First-principles data

## AlGa3PSb3 [R3m]
optB88-vdW results
computed VBM–CBM gap: 0.00 eV

## CGe2ScY3 [Immm]
r2SCAN results
450 nm reflectance: 42 %
550 nm reflectance: 48 %
633 nm reflectance: 48 %
650 nm reflectance: 47 %

## HfMn12 [C2]
r2SCAN results
largest on-site spin moment (sphere-integrated): 3.68 Bohr magnetons
average spin splitting within 1 eV below the valence band maximum: 0.059 eV
average spin splitting within 1 eV above the conduction band minimum: 0.034 eV
maximum current spin polarization: 9 %

## CaFeSn3 [I4mm]
r²SCAN + SOC results
magnetic anisotropy constant K: -0.14 MJ/m³
magnetic anisotropy energy (MAE): -0.11 meV per magnetic atom
spin magnetisation: 0.17 T

## In4Al3Sb7 [Cm], Ge substituting for Sb (site 5 of 7), 1 in 21
r²SCAN+SOC results
remark: doubtful: it includes the strain energy of another functional's geometry
substitution energy E_sub: 0.76 eV

## NiFeTa4O12 [Cmmm]
HSE06 results
size of the largest magnetic moment inside any iron atomic sphere: 3.49 Bohr magnetons
size of the largest magnetic moment inside any nickel atomic sphere: 1.73 Bohr magnetons

## MgMn2Rh3 [P4/mmm]
r²SCAN+rVV10 results
remark: doubtful: it includes the strain energy of another functional's geometry
ΔE_f: -0.44 eV atom⁻¹

## CCo2RuSc [P4/mmm]
r2SCAN results
magnetic moment: 0.00 μB/atom

## Ba6Fe8S15(1 0 0) surface [I4/m], top layer S, then half a plane of Ba, 2 S and 2 Fe, from the bulk band edges
HSE06 results
surface electron affinity χ: 3.25 eV

## SSeTe2Ti2 [P3m1]
LDA (VWN) results
density of states N(E) averaged over approximately E_F ± 0.2 eV: 0.462 states/eV per atom

## O10P2Sn5 [P-1]
r2SCAN results
frequency ω of the strongest infrared-active mode: 994 cm^-1
intensity of the strongest IR band: 2113 km/mol
IR intensity summed over all modes: 15087 km/mol
frequency of the highest polar LO mode: 1107 cm^-1

## Ge2PbSnTe6 [P312], +0.5% (0001) biaxial strain
rVV10 results
remark: without LO-TO splitting
top zone-centre optical mode: 245 cm^-1

## Ba3O9SrTa2(10-11) surface [P63/m]
r2SCAN results
remark: perhaps lowered by a distortion
surface energy per unit area: 1.00 J/m^2

## Cu5O10V2 [P-1]
r²SCAN+DMFT at 600 K results
relative DMFT spectral weight of the magnetic ions at the poorer gap edge (taken as 0 for no gap or a gap set by a wide band): 45 %

## Li4Pm3Te8Tm [R-3m]
HSE06 results
remark: 4f levels left out
computed electronic band gap E_g with SOC included: 1.12 eV

## C7H7N2NdO8 [P-1]
HSE06 results
remark: 4f levels left out
computed VBM–CBM gap: 4.42 eV